First-principles data

Calculations on tetragonal Ni3P with GGA-PBE yield a unit cell volume (Z = 8) of 352.0 Å³.